Computed values

According to EAM (force field), Ag3Cu intermetallic [P4/nmm, no. 129] has a cell volume (Z = 2) of 125.9 Å³.
At the HSE06 level, BiGaO3 (bismuth gallium oxide) [R3c, no. 161] shows a unit-cell volume (hexagonal axes) of 366.0 Å³ and a number of atoms in the cell of 30.